Computed values

With r2SCAN+rVV10 shifted to the HSE06 gap, we obtain for SrRe2O8 (P-3m1) a refractive index at long wavelengths of 1.89, an electronic permittivity of 3.59, a refractive index at 589 nm of 1.94, a birefringence at long wavelengths of 0.005, a birefringence at 589 nm of 0.007 and a Abbe number of 31.
With r2SCAN shifted to the HSE06 gap + spin-orbit coupling, we obtain for BiBaBS$_{4}$ (P2$_{1}$/m, No. 11) a refractive index at long wavelengths of 2.78, an electronic permittivity of 7.72, a refractive index at 589 nm of 3.28, a birefringence at long wavelengths of 0.073, a birefringence at 589 nm of 0.220 and an onset of direct absorption at 1 per μm of 2.24 eV.
Calculations on Zn$_{2}$AsCl (I$\bar{4}$2d, No. 122) with r2SCAN shifted to the HSE06 gap yield a refractive index at long wavelengths of 2.42, an electronic permittivity of 5.87, a refractive index at 589 nm of 2.64, a birefringence at long wavelengths of 0.115, a birefringence at 589 nm of 0.159 and an onset of direct absorption at 1 per μm of 2.42 eV.
With r2SCAN+U shifted to the HSE06 gap, we obtain for Fe$_{7}$Mg$_{2}$O$_{12}$ (C2/c, No. 15) a refractive index at long wavelengths of 2.27, an electronic permittivity of 5.14, a refractive index at 589 nm of 2.21, a birefringence at long wavelengths of 0.106, a birefringence at 589 nm of 0.493 and an onset of direct absorption at 1 per μm of 1.57 eV.
Calculations on Ti$_{2}$FrCl$_{7}$ (P2$_{1}$/m, No. 11) with r2SCAN+U+rVV10 shifted to the HSE06 gap yield a refractive index at long wavelengths of 1.86, an electronic permittivity of 3.44, a refractive index at 589 nm of 1.91, a birefringence at long wavelengths of 0.100, a birefringence at 589 nm of 0.131 and a Abbe number of 18.
Calculations on Ga$_{2}$Bi$_{2}$Rb$_{2}$O$_{7}$ (P$\bar{3}$m1, No. 164) with r2SCAN shifted to the HSE06 gap yield a refractive index at long wavelengths of 1.81, an electronic permittivity of 3.29, a refractive index at 589 nm of 1.86, a birefringence at long wavelengths of 0.033, a birefringence at 589 nm of 0.042 and a Abbe number of 25.
Calculations on PmNdK$_{2}$S$_{4}$ (P2/m, No. 10) with r2SCAN+rVV10 shifted to the HSE06 gap yield a refractive index at long wavelengths of 2.17, an electronic permittivity of 4.73, a refractive index at 589 nm of 2.29, a birefringence at long wavelengths of 0.118, a birefringence at 589 nm of 0.150 and a Abbe number of 14.
Calculations on PaK$_{3}$O$_{4}$ (Cmmm, No. 65) with r2SCAN shifted to the HSE06 gap yield a refractive index at long wavelengths of 1.75, an electronic permittivity of 3.07, a refractive index at 589 nm of 1.78, a birefringence at long wavelengths of 0.118, a birefringence at 589 nm of 0.125 and a Abbe number of 40.
Calculations on LaInAs$_{2}$O$_{8}$ (I$\bar{4}$, No. 82) with r2SCAN shifted to the HSE06 gap yield a refractive index at long wavelengths of 1.94, an electronic permittivity of 3.76, a refractive index at 589 nm of 1.97, a birefringence at long wavelengths of 0.026, a birefringence at 589 nm of 0.026 and a Abbe number of 36.
Calculations on K2Ni(CO3)2 (R-3m) with r2SCAN+U shifted to the HSE06 gap yield a refractive index at long wavelengths of 1.65, an electronic permittivity of 2.72, a refractive index at 589 nm of 1.67, a birefringence at long wavelengths of 0.178, a birefringence at 589 nm of 0.190 and a Abbe number of 56.
Calculations on PmCeCs$_{2}$S$_{4}$ (P2/m, No. 10) with r2SCAN+rVV10 shifted to the HSE06 gap yield a refractive index at long wavelengths of 2.02, an electronic permittivity of 4.07, a refractive index at 589 nm of 2.07, a birefringence at long wavelengths of 0.065, a birefringence at 589 nm of 0.076 and an onset of direct absorption at 1 per μm of 3.05 eV.
Calculations on SnCu$_{4}$Sr (F$\bar{4}$3m, No. 216) with r2SCAN shifted to the HSE06 gap yield a refractive index at long wavelengths of 5.59, an electronic permittivity of 31.3, a refractive index at 589 nm of 4.61, an onset of direct absorption at 1 per μm of 1.09 eV, a theoretical onset above band gap of 0.71 eV and an onset of direct absorption at 10 per μm of 1.17 eV.